Simulation summary

amorphous Si16Ge13Se71 by r2SCAN+D3 (remark: a learned potential made the glass) → energy of formation (E_form) -0.257 eV per atom
amorphous Si32.1Ti3.2O53.1N11.7 by DFT-r2SCAN (remark: a learned potential made the glass) → energy of formation (E_form) -2.520 eV per atom
amorphous Si17.4Al9.9Ta4.6Sc3.5O60.7N3.9 by DFT-r2SCAN (remark: a learned potential made the glass) → energy of formation (E_form) -2.900 eV per atom
amorphous Se-Te-Sb-Si (35.7 at.% Te, 10 at.% Sb and 5 at.% Si, balance Se) by r2SCAN+D3 (remark: a learned potential made the glass) → energy of formation (E_form) -0.041 eV per atom
amorphous Sb15Te85 by r2SCAN+D3 (remark: a learned potential made the glass) → energy of formation (E_form) 0.061 eV per atom
amorphous S-Ge-Sb (40 at.% Ge and 11 at.% Sb, balance S) by r2SCAN+D3 (remark: a learned potential made the glass) → energy of formation (E_form) -0.160 eV per atom
amorphous aluminum silicon scandium oxide (Al0.69Si0.18Sc0.13O1.59) by DFT-r2SCAN (remark: a learned potential made the glass) → energy of formation (E_form) -3.156 eV per atom
amorphous strontium silicon magnesium oxide (Sr0.5Si0.42Mg0.08O1.42) by DFT-r2SCAN (remark: a learned potential made the glass) → energy of formation (E_form) -3.155 eV per atom